r²SCAN+SOC predicts that Cu6ZrWS8 [F-43m] has a valence-band spin splitting Δv of 0.00 meV, a SOC-induced conduction-band spin splitting of 52 meV and a coefficient α of the linear-in-k spin splitting in the conduction band of 0.27 eV Å.
PET-OMat-S (machine-learned potential) predicts that Mn2FePd [Pmm2] (at 4 GPa) has a lowest zone-center optical phonon frequency (negative if imaginary) of 126.7 cm-1.
r2SCAN meta-GGA predicts that CaGeO3 [R-3] has a B/G ratio of 2.24, a vl of 7.42 km s⁻¹, a transverse elastic wave velocity vt of 3.92 km s⁻¹, a Debye velocity of 4.39 km s⁻¹, a TD of 577 K and a minimum lattice thermal conductivity of 1.7 W/mK. Measurements on CaGeO3 (perovskite, Pnma) find a longitudinal speed of sound of 8.15 km/s (isotropic aggregate value) and a transverse speed of sound of 4.59 km/s (isotropic aggregate value).
r2SCAN meta-GGA gives ScCo4Al8 [I4/mmm] a ρλ along the worst axis of 20.4 ×10⁻¹⁶ Ω m².
LAK predicts that SrLi2Al3 [P6/mmm] has a volume per atom of 20.3 Å3/atom.
r2SCAN meta-GGA gives the GaAl3P4(210) surface [P-43m] a specific surface energy of 1.42 J/m^2.
r²SCAN+rVV10 with HSE06 band edges gives a S_O center in C4H2Cl2N4O2 [C2/c] (at (0.02, 0.16, 0.08), Wyckoff 8f, μi from equilibrium with the crystal's decomposition phases) (remark: further charges may be stable) a defect formation energy of the +1 charge state for EF at the valence band edge of -0.17 eV and a defect formation energy of the 0 charge state for EF at the valence band edge of -0.02 eV.
HSE06 hybrid DFT predicts that Os on Si's site in amorphous Si4O5N2 (remark: this method missed its lab check in oxides; a learned potential made the glass; HSE06 spreads holes too much in silica; often inside a band) has a SD of vertical charge transition level from E_VBM across defect sites (q: +1 → +2) of 0.08 eV and a SD of vertical charge transition level from E_VBM across defect sites (q: -1 → -2) of 0.48 eV.
PBEsol+U predicts that NiSnF6 [R-3] has a highest LO frequency of the IR-active modes of 623 cm-1.
r2SCAN meta-GGA gives Na5WO4N [Cmc21] a stiffness coefficient c44 of 38.8 GPa, a stiffness coefficient c55 of 28.2 GPa and a stiffness coefficient c66 of 46.1 GPa.
r²SCAN+rVV10 gives Sb4S3 [R-3m] an E_f of -0.19 eV/atom.
r²SCAN+U gives a randomly substituted solid solution of Fe0.75In1.25O3 [R-3c] an E_f of -1.80 eV/atom.
r2SCAN meta-GGA predicts that Ti6ZnIn3 [P21/m] has an average Bader volume of Ti of 14.5 Å3, an average Bader volume of Zn of 19.2 Å3 and an average Bader volume of In of 25.3 Å3.
r²SCAN with HSE06 band edges gives N on O's site in Sr2YSbO6 [P21/c] (site 4e at 0.27 0.7 0.04) an E_ZPL (electron capture, initial charge 0) of 3.26 eV.
r²SCAN+rVV10 predicts that Bi2Sb2Te3 [R-3m] has a volume per atom of 33.6 Å3/atom.
r2SCAN meta-GGA gives the L21 TiCo2Al(110) surface (8.1 Å thick film) an average DOS within approximately ±0.2 eV of the Fermi level of 0.436 states/eV per atom, an electron spin polarization in an energy window around EF of 9.11 % and a maximum site-projected spin moment of 1.214 μ_B.
r2SCAN meta-GGA gives Sc5MgAg3 [P63/mcm] a Sc 3d PDOS at EF (states/eV/Sc atom) of 1.59 and an Ag 4d PDOS at EF (states/eV/Ag atom) of 0.088.
r²SCAN+rVV10 predicts that amorphous Zr75Ba25 oxide (remark: a learned potential made the glass) has a harmonic cV at 500 K of 0.476 kJ/(kg K) and a harmonic cV at 600 K of 0.490 kJ/(kg K).
r²SCAN+rVV10, against HSE06's band edges predicts that a Zr_Nb center in KCu2NbSe4 [Ama2] has a depth ΔE of the deepest defect level from the closer of Ec and Ev of 0.19 eV, an acceptor level above the VBM of 0.19 eV, a classical capture barrier of 8.88 eV and an acceptor PL peak energy of 1.92 eV.
r2SCAN meta-GGA predicts that Li4SrIn8 [I4/mmm] has a colour parameter L* of 87, an a* of 1, a CIELAB b* of -1 and a CIELAB chroma C* of 2.
r²SCAN+U predicts that MnFeF5 [Pmma] has a volume per atom of 13.3 Å3/atom.
r2SCAN meta-GGA predicts that Rh4AgZn5 [P4/mmm] has a per-atom electron population of the occupied Rh(4d) states of 8.7, a centroid of the occupied Rh 4d PDOS (EF = 0) of -2.04 eV, a per-atom electron population of the occupied Ag(4d) states of 9.9, a centroid of the occupied Ag 4d PDOS (EF = 0) of -5.46 eV, a per-atom electron population of the occupied Zn(3d) states of 10 and a centroid of the occupied Zn 3d PDOS (EF = 0) of -6.96 eV.
HSE06 hybrid DFT gives a Ge_Ti (q = 0) center (10-fold site) in Ti4ZnGe7 [I-4m2] (48-atom host supercell) an average DOS within approximately ±0.4 eV of the Fermi level of 0.333 states/eV per atom.
r2SCAN meta-GGA predicts that VNi2Al5 [I4/mmm] has a volume per atom of 13.2 Å3/atom.
r2SCAN meta-GGA gives EuSnF7 [P21] a Eu magnetic moment of 5.86 μ_B.
r²SCAN+rVV10 predicts that C8H8N6NiS2 [P21/c] has a B/G ratio of 1.88, a vl of 3.82 km s⁻¹, a transverse elastic wave velocity vt of 2.13 km s⁻¹, a Debye velocity of 2.37 km s⁻¹, a TD of 318 K and a minimum lattice thermal conductivity of 0.91 W/mK.
r2SCAN meta-GGA gives VCo2Ni [P4/mmm] an average Bader volume of V of 9.0 Å3, an average Bader volume of Co of 11.4 Å3 and an average Bader volume of Ni of 11.6 Å3.
r2SCAN meta-GGA gives La2RhGe [P21/m] a ρλ along the worst axis of 59.9 ×10⁻¹⁶ Ω m².
HSE06+SOC gives the AlSb/Al0.5Ga0.5Sb heterojunction, strained to AlSb (001) a barrier height for electrons going from the first layer to the second layer of -0.129 eV, a barrier height for holes going from the first layer to the second layer of -0.257 eV, a calculated energy gap of the first layer of 1.543 eV and a calculated energy gap of the second layer of 1.158 eV.
HSE06+D3 gives InSiTe3 [P-31m] a magnetic moment of 0.00 μ_B/atom.
r²SCAN+rVV10 predicts that CsHBr2 [I4/mcm] has a cesium electric field gradient (Vzz) of 0.56 ×10²¹ V/m², a Cs quadrupolar asymmetry parameter ηQ of 0.00, a magnitude of the Cs quadrupole coupling constant of 0.046 MHz, a highest zero-field quadrupole resonance frequency of the Cs nuclei of 0.010 MHz, a hydrogen electric field gradient (Vzz) of 0.50 ×10²¹ V/m² and a H quadrupolar asymmetry parameter ηQ of 0.00.
r²SCAN+rVV10 gives NaPbInTe3 [P21/m] an energy above hull (E_hull) of 76 meV per atom, an E_coh per atom of 2.97 eV/atom, a calculated density of 5.39 g/cc and a spin-orbit-corrected formation energy per atom of -0.543 eV/atom.